Simulation summary

Task: estimate the r²SCAN+D3(BJ) result for C2 N2 Se2 Zn1 in P2₁/c.
Answer: ⟨d_NN⟩ (Zn site, 4-fold coordination) 2.283 Å